Simulation summary

## AgIBr2 (C2/m)
r2SCAN+rVV10 shifted to the HSE06 gap results
RI at 589 nm (along b): 2.05
RI at 589 nm (vibration direction 28° from a): 2.13
n (λ = 589 nm, E at 29° to c): 4.63

## orthorhombic ZnNpO<sub>4</sub> (Cmmm)
r2SCAN shifted to the HSE06 gap results
refractive index n along [100] at λ = 589 nm: 2.37
RI at 589 nm (along b): 2.10
c-axis refractive index at 589 nm: 2.42

## SrRuO4 (I41/a)
r2SCAN shifted to the HSE06 gap results
index of refraction at 589 nm for light polarized perpendicular to the c-axis: 2.36
c-axis refractive index at 589 nm: 2.27

## KAuO2 (Cmcm)
r2SCAN shifted to the HSE06 gap results
refractive index n along [100] at λ = 589 nm: 1.64
RI at 589 nm (along b): 2.00
c-axis refractive index at 589 nm: 2.18

## Na3DyEr2S6 (C2/m)
r2SCAN shifted to the HSE06 gap results
refractive index n for 589 nm light polarised normal to (001): 2.22
refractive index n along [100] at λ = 589 nm: 2.36
RI at 589 nm (along b): 2.36

## orthorhombic LaAuOSe (Cmme)
r2SCAN shifted to the HSE06 gap results
refractive index n along [100] at λ = 589 nm: 3.28
RI at 589 nm (along b): 3.08
c-axis refractive index at 589 nm: 2.93

## rhombohedral RbTl<sub>2</sub>Ga<sub>3</sub>F<sub>12</sub> (R-3m)
r2SCAN shifted to the HSE06 gap results
index of refraction at 589 nm for light polarized perpendicular to the c-axis: 1.59
c-axis refractive index at 589 nm: 1.61

## BiTi4S8 (C2)
r2SCAN shifted to the HSE06 gap results
RI at 589 nm (vibration direction 6° from a): 2.90
refractive index at 589 nm for light polarized nearly perpendicular to the ab plane: 2.93
RI at 589 nm (along b): 4.14

## rhombohedral ordered Mg<sub>0.5</sub>Cd<sub>0.5</sub>I<sub>2</sub> (R-3m)
r2SCAN+rVV10 shifted to the HSE06 gap results
index of refraction at 589 nm for light polarized perpendicular to the c-axis: 2.23
c-axis refractive index at 589 nm: 2.19

## triclinic Ba<sub>2</sub>InF<sub>8</sub> (P-1)
r2SCAN shifted to the HSE06 gap results
RI at 589 nm (vibration direction 46° from a): 1.51
n (λ = 589 nm, E at 51° to c): 1.52
refractive index n at 43° from [010] (λ = 589 nm): 1.72

## PHF4 (P21/c)
r2SCAN+rVV10 shifted to the HSE06 gap results
n (λ = 589 nm, E at 4° to c): 1.39
RI at 589 nm (along b): 1.40
refractive index (589 nm, nearly ⊥ bc plane): 1.41

## monoclinic Na<sub>3</sub>CrNp<sub>2</sub>S<sub>6</sub> (C2/m)
r2SCAN shifted to the HSE06 gap results
refractive index n at 3° from [010] (λ = 589 nm): 1.54
RI at 589 nm (vibration direction 5° from a): 1.83
refractive index at 589 nm for light polarized nearly perpendicular to the ab plane: 2.26